DFT results

Within r2SCAN, SrAl2S4 (space group Fddd) (at 600 kelvin) is found to have a median speed of the phonons responsible for heat conduction along the hardest heat-flow direction of 2.1 km s⁻¹ and a median lifetime of phonons carrying heat along the worst-conducting direction of 9.3 ps.